Q: What does optB88-vdW give for Ga1 Ni5 P1 in #123?
A: The unit cell volume is 81.50 Å³ and the number of formula units Z is 1.

Q: What does DFT-r2SCAN give for Ag1 Au1 Br4 Cu1 in #82?
A: The cell volume V is 387.6 Å³ and the number of atoms in the cell is 14.

Q: What does DFT-r2SCAN give for Al2 As1 B1 N2 in #156?
A: The volume of the conventional unit cell is 140.0 Å³, the number of atoms in the cell is 12 and the volume per atom is 11.66 Å³.

Task: estimate the DFT-r2SCAN result for N1 Nb3 in #62.
Answer: cell volume (16 atoms) 241.9 Å³

Task: estimate the DFT-PBEsol result for Pd1 Pt1 Si2 in #31.
Answer: cell volume V 117.6 Å³ and number of atoms in the cell 8

Task: estimate the DFT-PBEsol result for N2 Nb1 Ta1 in #8.
Answer: volume of the unit cell 205.4 Å³, number of formula units Z 4 and volume per atom 12.84 Å³

Task: estimate the HSEsol result for Pt5PbP in P4/mmm.
Answer: unit-cell volume 111.0 Å³ and number of atoms in the cell 7

Q: What does DFT-PBEsol give for Mn4Fe7RhSi4 in P-43m?
A: The volume of the conventional unit cell is 173.1 Å³ and the number of atoms in the cell is 16.

Q: What does DFT-r2SCAN give for La1 Mg1 in #74?
A: The volume of the unit cell is 246.6 Å³ and the number of formula units Z is 4.

Q: What does r2SCAN+rVV10 give for Ca1 O4 Sr1 in #12?
A: The volume of the unit cell is 161.3 Å³ and the number of formula units Z is 2.

Q: What does DFT-r2SCAN give for Heusler Fe2TiGa?
A: The unit cell volume is 193.9 Å³ and the number of atoms in the cell is 16.

Task: estimate the MS1 result for P1 Sn1 Sr4 in #123.
Answer: unit cell volume (Z = 1) 225.3 Å³

Task: estimate the DFT-PBE result for tungsten trisulfide in #129 (remark: doubtful: it relaxed to a cell whose proportions differ from the given one's by over 8%).
Answer: cell volume (8 atoms) 260.5 Å³

Q: What does DFT-r2SCAN give for OsAsP in Pmn21?
A: The conventional cell volume (6 atoms) is 95.40 Å³.

Task: estimate the TM result for Cu1 V1 in #123.
Answer: unit cell volume 24.48 Å³, number of atoms in the cell 2 and volume per atom 12.24 Å³

Task: estimate the PET-OMat-S (machine-learned potential) result for As2 Cu2 K1 Na3 in #6.
Answer: volume of the conventional unit cell 185.7 Å³, number of formula units Z 1 and volume per atom 23.21 Å³

Q: What does MACE-MPA-0 (machine-learned potential) give for Cd4 O5 Sn1 in #79?
A: The cell volume (20 atoms) is 285.5 Å³.

Task: estimate the DFT-r2SCAN result for Be2 F2 O1 in #119.
Answer: cell volume V (Z = 2) 85.90 Å³

Q: What does GFN1-xTB (tight binding) give for S1 Se7 Sn1 W3 in #156 (remark: doubtful: it relaxed to a cell whose proportions differ from the given one's by over 8%)?
A: The conventional cell volume (12 atoms) is 225.2 Å³ and the volume per atom is 18.77 Å³.

Task: estimate the DFT-r2SCAN result for Au2 Ta1 W5 in #115.
Answer: unit cell volume 130.2 Å³ and number of atoms in the cell 8

Q: What does PW91 give for sodium phosphide in #225?
A: The unit cell volume is 344.2 Å³ and the number of formula units Z is 4.

Task: estimate the r2SCAN+rVV10 result for P2 Pt1 Ti3 in #26.
Answer: cell volume 174.5 Å³, number of formula units Z 2 and volume per atom 14.54 Å³

Task: estimate the DFT-r2SCAN result for rubidium auride in #221.
Answer: unit cell volume 69.10 Å³ and number of atoms in the cell 2

Q: What does DFT-PBEsol give for SrMg2AuGa in I4mm?
A: The cell volume (10 atoms) is 234.3 Å³ and the volume per atom is 23.43 Å³.